First-principles data

Calculations on a neutral Sc antisite on the Si site (Sc<sub>Si</sub>) in Sc<sub>6</sub>Si<sub>2</sub>Te<sub>3</sub>Se in No. 2 (cell size N<sub>atoms</sub> = 36) with r²SCAN (remark: doubtful: the cell, or its vacuum, may be too small for this result) yield a mean outward shift of the defect site's first shell of neighbours of 0.200 Å and a largest shift of a host atom of 1.001 Å. Calculations on Al<sub>2</sub>Ca<sub>3</sub>S<sub>6</sub> in No. 146 with r²SCAN (remark: without LO-TO splitting) yield a top optical phonon of 498 cm⁻¹. With GGA-PBEsol, we obtain for InZr<sub>7</sub> in No. 225 a volume of 22 Å³ per atom. Calculations on GePo<sub>7</sub>O<sub>16</sub> in No. 15 with r²SCAN yield a density of 8.84 g/cm³, an energy above competing phases of 44 meV/atom and a cohesive energy of 3.83 eV/atom. Calculations on ZrCuGa in F-43m with GGA-PBEsol yield a density of states within about 0.2 eV of the Fermi level of 0.073 states/eV per atom, a shear modulus (Hill average) of 64.94 GPa, a Young's modulus (Hill average) of 166.1 GPa, an elastic constant C11 of 213.8 GPa, an elastic constant C12 of 80.70 GPa and an elastic constant C44 of 63.88 GPa. With r2SCAN+U shifted to the HSE06 gap, we obtain for VNi<sub>2</sub>BO<sub>6</sub> in No. 62 a refractive index at long wavelengths of 2.33, an electronic permittivity of 5.41, a refractive index at 589 nm of 2.48, a birefringence at long wavelengths of 0.219, a birefringence at 589 nm of 0.273 and a Abbe number of 9.2. With HSE06, we obtain for NbTiGe<sub>2</sub>Si<sub>2</sub> in No. 5 a density of states within about 0.2 eV of the Fermi level of 0.219 states/eV per atom. With r²SCAN, we obtain for Al<sub>3</sub>Fe<sub>2</sub> in No. 139 a states at the Fermi level per eV per atom of its element (Fe 3d) of 0.98 and a states at the Fermi level per eV per atom of its element (Al 3p) of 0.17. With HISS, we obtain for Mn<sub>4</sub>TaTi<sub>3</sub> in No. 47 a calculated band gap of 0.0 eV. Calculations on Ba2Sr2InGa3Al4 in I4mm with r²SCAN yield a volume of 27 Å³ per atom. Calculations on MgY<sub>2</sub>Se<sub>4</sub> in No. 62 with r2SCAN+rVV10 yield a mean Bader basin volume (Y) of 15.3 Å³, a mean Bader basin volume (Mg) of 6.8 Å³ and a mean Bader basin volume (Se) of 39.3 Å³. With r²SCAN, we obtain for Mn<sub>2</sub>MgSe<sub>3</sub> in No. 71 an electrons per atom (filled shells, Mn 3d) of 5.3, a band centre from the valence band top (filled shells, Mn 3d) of -2.98 eV, an electrons per atom (filled shells, Se 4p) of 5.2 and a band centre from the valence band top (filled shells, Se 4p) of -2.96 eV.